DFT results

The O vacancy in LaBiO$_4$ (C2/c, no. 15) (at (0.16, 0.29, 0.66), Wyckoff 8f, μ$_i$ from equilibrium with the crystal's decomposition phases) was studied in r2SCAN with HSE06 band edges (remark: further charges may be stable), where its E$_{form}$ at the VBM (q = +2) equals -1.75 eV, its E$_{form}$ at the VBM (q = +1) equals -0.47 eV and its E$_{form}$ at the VBM (q = 0) equals 0.92 eV.